Calculations on HfSSe (P3m1) with PBE+D3(BJ) yield a unit-cell volume (Z = 1) of 68.60 Å³.

Calculations on ZrMo7 (P4/mmm) with r2SCAN yield a unit-cell volume of 130.2 Å³ and a number of atoms in the cell of 8.

Calculations on ScRhP (P-62m) with r2SCAN yield a volume of the unit cell (Z = 3) of 135.5 Å³.

Calculations on Laves phase RbBi2 with r2SCAN yield a unit cell volume of 897.3 Å³ and a number of formula units Z of 8.

Calculations on CTe2 (P42/mnm) with SCAN+rVV10 yield a unit-cell volume (6 atoms) of 213.1 Å³.

Calculations on Sc3C (R-3c) with PBEsol yield a unit cell volume (hexagonal axes) of 444.5 Å³ and a number of formula units Z of 6.

Calculations on Hg2Mo2O7 (P2/c) with r2SCAN yield a unit-cell volume of 335.3 Å³ and a number of formula units Z of 2.

With PET-OMat-S (machine-learned potential), we obtain for MgZrCo2 (Fm-3m) a cell volume V (16 atoms) of 234.3 Å³.

With r2SCAN+D3(BJ), we obtain for Zr5S2Se4Te4 (P3m1) a conventional cell volume of 404.4 Å³ and a number of atoms in the cell of 15.

Calculations on ScVNi2Si2 (Pmn21) with PBE yield a cell volume of 161.8 Å³, a number of atoms in the cell of 12 and a volume per atom of 13.48 Å³.

With r2SCAN+rVV10, we obtain for TlBi2AuTe4 (R-3m) a unit-cell volume (hexagonal axes, Z = 3) of 751.2 Å³.

Calculations on Cr(SO4)F (C2/c) with r2SCAN+U yield a volume of the unit cell of 320.3 Å³ and a number of formula units Z of 4.